{"compound": "BaCdPuO5", "space_group": "C2/c", "method": "DFT-r2SCAN", "total magnetic moment per atom [μB/atom]": 0.00}
{"compound": "Na2SO4", "space_group": "Fd-3m, No. 227", "method": "DFT-r2SCAN", "total magnetic moment per atom [μB/atom]": 0.00}
{"compound": "FeNi4", "space_group": "Immm", "method": "DFT-r2SCAN", "total magnetic moment per atom [μB/atom]": 1.16, "lab value": "FeNi4 (fcc, Fm-3m): saturation moment per atom 1 μB (0 K)"}
{"compound": "AgAs2O6", "space_group": "C2/c, No. 15", "method": "DFT-r2SCAN", "total magnetic moment per atom [μB/atom]": 0.00}
{"compound": "tungsten manganese silicide WMn2Si", "space_group": "Fm-3m, No. 225", "system": "(110) surface plane, 4.1-Å-thick slab", "method": "DFT-r2SCAN", "total magnetic moment per atom [μB/atom]": 1.00}
{"compound": "C18H34N4NiO14", "space_group": "P-1, No. 2", "method": "r²SCAN+rVV10", "total magnetic moment per atom [μB/atom]": 0.03}
{"compound": "Ti-Co compound TiCo", "space_group": "Pm-3m, No. 221", "system": "+2% biaxial strain in (110), no Poisson relaxation", "method": "BEEF-vdW", "total magnetic moment per atom [μB/atom]": 0.46}
{"compound": "Ru-Co-Ni compound RuCo2Ni", "space_group": "Cm, No. 8", "system": "under +0.75% shear between [100] and [010]", "method": "BLYP", "total magnetic moment per atom [μB/atom]": 0.75}
{"compound": "CaCu5-type LaCo5", "method": "revTPSS", "total magnetic moment per atom [μB/atom]": 1.19, "lab value": "saturation moment per atom 1.22 μB"}
{"compound": "cesium potassium cobalt bromide Cs3KCo2Br8", "space_group": "P-3m1, No. 164", "method": "r²SCAN+U+rVV10", "total magnetic moment per atom [μB/atom]": 0.00}
{"compound": "Mo-Ni-Ga compound MoNi14Ga", "space_group": "P4/mmm, No. 123", "method": "DFT-r2SCAN", "total magnetic moment per atom [μB/atom]": 0.39}
{"compound": "Fe7Ni5", "space_group": "Cmmm", "method": "DFT-r2SCAN", "total magnetic moment per atom [μB/atom]": 1.99}